We ran PET-OMat-S (machine-learned potential) on trigonal cadmium metaphosphate (space group P-31m) and found that its lowest q = 0 optical phonon frequency ν_opt (minus sign if imaginary) is 130.6 cm^-1, its κ_l,avg (300 K) is 14.07 W/mK, its κ_lat ⊥ c at 300 K is 18.45 W/mK, its c-axis lattice thermal conductivity at 300 K is 5.320 W/mK and its average lattice thermal conductivity of the isotopically pure crystal at 300 K is 14.25 W/mK.
When tetragonal barium zinc fluoride (space group I41/a) is calculated with r2SCAN, the calculated E_g^dir is 5.88 eV.
We ran r2SCAN on tetragonal RuThBN (space group P4/nmm) and found that its mean atomic volume is 14 A^3/atom.
We ran r2SCAN on monoclinic Cd2Hg3O4 (space group C2/m) and found that its magnetic moment per atom is 0.0 μB/atom.